DFT results

## low-temperature tetragonal La2NiO4
r2SCAN+U results
average atomic basin volume of lanthanum from Bader analysis: 18.2 Å³
average atomic basin volume of nickel from Bader analysis: 8.1 Å³
average atomic basin volume of oxygen from Bader analysis: 12.8 Å³

## C9H16N2O4S (P21)
HSE06 results
calculated band gap Eg: 6.27 eV